Simulation summary

BSE on r2SCAN gives Ca2V2O7 (P-1) a linear dichroism of the O K edge of 2.68 Mb and a depth of the O K edge's first peak under the conduction band by the Bethe-Salpeter equation of 2.2 eV.